Crystal	Symmetry	Method	Result
orthorhombic PtSi	Pnma	r²SCAN	unit-cell volume 120.6 Å³; number of atoms in the cell 8
Zn3STe2	P3m1	GGA-PBEsol	unit-cell volume (Z = 2) 299.6 Å³; volume per atom 24.97 Å³
Rb3LaSb2	Ibam	r2SCAN+rVV10	unit cell volume 1158 Å³; number of formula units Z 4; volume per atom 48.24 Å³
Ca4NiO6	R-3c	PET-OMAD-S (machine-learned potential)	unit cell volume (hexagonal axes) 780.2 Å³; number of formula units Z 6; volume per atom 11.82 Å³
Co6InN3	Cmcm	r²SCAN	cell volume V (Z = 4) 641.2 Å³
LaNiAl3	I4mm	GGA-PBE	unit cell volume (Z = 2) 194.3 Å³
Sc4Ru7Ge6	Im-3m	r²SCAN	unit cell volume 533.5 Å³; number of formula units Z 2
cubic lanthanum aluminum oxide	-	SevenNet-l3i5 (machine-learned potential)	unit cell volume 55.35 Å³; number of atoms in the cell 5
TaSiC2	P63mc	MACE-MPA-0 (machine-learned potential)	unit-cell volume (Z = 2) 99.73 Å³
Sm2Cu3As3	Pnma	r²SCAN	cell volume V 599.7 Å³; number of atoms in the cell 32
YPdAl5	P4/mmm	GGA-PBEsol	cell volume V (7 atoms) 125.8 Å³
hexagonal lanthanum(III) oxide	-	GGA-PBEsol	conventional cell volume (Z = 1) 79.81 Å³; volume per atom 15.96 Å³
LiRh2O4	Fd-3m	GGA-PBEsol	unit-cell volume (56 atoms) 607.0 Å³
HfNi4S4	I-42m	GGA-PBEsol	cell volume V (18 atoms) 288.6 Å³
ScAlGeSe	I-4m2	optB88-vdW	unit cell volume 331.7 Å³; number of formula units Z 4
Ga2Al2PN3	Fmm2	SevenNet-l3i5 (machine-learned potential)	unit cell volume 416.2 Å³; number of atoms in the cell 32